First-principles data

Ti5SiB2 (I4/mcm) / DFT-r2SCAN / magnon bandwidth 616 meV
VNiRhPt (No. 119) / DFT-r2SCAN / magnon bandwidth 166 meV / fastest magnon speed 48 km/s / slowest magnon speed 34 km/s
AgMnSeF2 (No. 123) / DFT-r2SCAN / magnon bandwidth 151 meV
YScAs (No. 139) / DFT-r2SCAN / magnon bandwidth 640 meV
Y6AgIn (No. 139) / DFT-r2SCAN / magnon bandwidth 544 meV / fastest magnon speed 75 km/s